Computed values

| Compound | Space group | Method | Volume of the conventional unit cell [Å³] | Number of atoms in the cell | Volume per atom [Å³] |
|---|---|---|---|---|---|
| Ag2C2N2SeS | Pm, no. 6 | PET-MAD-S 1.6 (machine-learned potential) | 194.7 | 8 | 24.34 |